DFT results

| Crystal | Space group | Method | Result |
|---|---|---|---|
| CsBrO3 | R3m, #160 | HSE | electronic contribution to the dielectric constant 2.50; frequency of the lowest-lying optic mode at the zone centre 59 cm-1; ω_max(Γ) with LO–TO splitting 874 cm-1 |
| wolframite-type MgMoO4 | P2/c | HSE | electronic contribution to the dielectric constant 4.17; frequency of the lowest-lying optic mode at the zone centre 104 cm-1; ω_max(Γ) with LO–TO splitting 955 cm-1 |
| KICl4 | I4/mcm, #140 | r²SCAN | electronic contribution to the dielectric constant 3.46 |
| delafossite AgScO2 | R-3m | r²SCAN | electronic contribution to the dielectric constant 5.37; wavenumber of the softest optical phonon 93 cm-1; ω_max(Γ) with LO–TO splitting 687 cm-1; refractive index for light polarised along the slowest principal axis 2.35; largest principal Born effective charge of Sc 4.29 e |
| ZrTi2S6 | C2/m, #12 | r²SCAN | electronic contribution to the dielectric constant 12.25 |
| NaC4N3 | P-1 | r²SCAN | electronic contribution to the dielectric constant 2.40; frequency of the lowest-lying optic mode at the zone centre 50 cm-1; ω_max(Γ) with LO–TO splitting 2304 cm-1 |
| CaB2O4 | C2/c, #15 | r²SCAN | electronic contribution to the dielectric constant 2.73; frequency of the lowest-lying optic mode at the zone centre 116 cm-1; ω_max(Γ) with LO–TO splitting 1606 cm-1 |
| LiSc(CN2)2 | P2/m, #10 | GGA-PBEsol | electronic contribution to the dielectric constant 4.90; frequency of the lowest-lying optic mode at the zone centre 143 cm-1; ω_max(Γ) with LO–TO splitting 2227 cm-1; total width of the hyperbolic bands 579 cm-1 |
| Li3AlGeO5 | C2/c | r²SCAN | electronic contribution to the dielectric constant 3.36; frequency of the lowest-lying optic mode at the zone centre 105 cm-1; ω_max(Γ) with LO–TO splitting 811 cm-1; lowest IR-active phonon frequency 119 cm-1; static birefringence 0.92 |
| La3AlS6 | Pnn2 | r²SCAN | electronic contribution to the dielectric constant 6.65; frequency of the lowest-lying optic mode at the zone centre 45 cm-1; ω_max(Γ) with LO–TO splitting 473 cm-1; mean polar phonon frequency 138 cm-1 |
| BaSi(BO3)2 | R-3, #148 | HSE | electronic contribution to the dielectric constant 2.91; frequency of the lowest-lying optic mode at the zone centre 113 cm-1; ω_max(Γ) with LO–TO splitting 1434 cm-1 |
| CsCa(CO3)F | P-6m2, #187 | r²SCAN | electronic contribution to the dielectric constant 2.53; frequency of the lowest-lying optic mode at the zone centre -99 cm-1; ω_max(Γ) with LO–TO splitting 1551 cm-1 |